Crystal & Functional & Hole complexity factor (G0W0) & Hole mass m$_{h}$ at the G_0W_0 level (min. over directions) [m_e] & G0W0 hole effective mass along the heaviest direction [m_e] & Assured hole Fermi-surface complexity factor N$_{v}$*K* at the G₀W₀ level & Assured m*$_{DOS}$,h (G₀W₀) [m_e] \\
\hline
ilmenite-type ZnSiO$_{3}$ & G0W0 from r²SCAN & 6.7 & 1.30 & 2.74 & 6.7 & 7.13 \\